Calculated properties

Task: estimate the r²SCAN+rVV10 result for Ca3BiN (space group P63/mmc) (at 300 K).
Answer: cutoff frequency for 50% of the phonon heat transport in 100 nm grains 101 cm⁻¹ and cutoff frequency for 90% of the phonon heat transport in 100 nm grains 248 cm⁻¹

Q: What does r²SCAN+rVV10 give for trigonal CaO2H2(0001) on top of cubic NaF(100)?
A: The work per unit area to separate the interface into two free surfaces is 0.41 J/m^2, the shortest interatomic distance across the interface is 1.70 Å and the interface dipole (ID) is -0.64 eV.

Task: estimate the r²SCAN+rVV10 result for B2 YAg(110) on top of L21 Co2FeAl(110).
Answer: work per unit area to separate the interface into two free surfaces 2.94 J/m^2, shortest interatomic distance across the interface 2.52 Å and ΔΦ (YAg relative to Co2FeAl) -1.41 eV

Task: estimate the r²SCAN+U result for NiCo3F8 (space group P1).
Answer: bulk modulus B 84 GPa

Q: What does DFT (r2SCAN) give for NaLiTa2Se4 (space group P-3m1)?
A: The magnitude of the Li quadrupole coupling constant is 0.046 MHz, the highest Li NQR frequency is 0.023 MHz, the principal component of the electric field gradient at the tantalum site is -8.44 ×10²¹ V/m², the Ta quadrupolar asymmetry parameter ηQ is 0.00, the magnitude of the Ta quadrupole coupling constant is 647 MHz and the highest Ta NQR frequency is 139 MHz.

Q: What does a dielectric-dependent hybrid with spin–orbit coupling give for La0.5Bi0.5Al0.5Sc0.5O3/YScO3 on KTaO3(001) (remark: this method failed a lab check: barrier for electrons)?
A: The CBO (YScO3 relative to La0.5Bi0.5Al0.5Sc0.5O3) is 1.94 eV.

Task: estimate the DFT (r2SCAN) result for the (130) surface of Ca3C3Cl2 (space group Cmcm) (outermost layer Cl, subsurface Ca).
Answer: occupied surface-state energy relative to the VBM 0.18 eV and isotropic surface stress f (tensile positive) 0.8 N/m

Q: What does DFT (r2SCAN) give for Hf5BN4 (space group I4/m) (at 6 GPa)?
A: The cell parameter a is 7.206 Å, the cell parameter along the c axis is 4.532 Å, the crystal density is 13.54 g cm⁻³ and the ⟨dNN⟩ is 2.253 Å.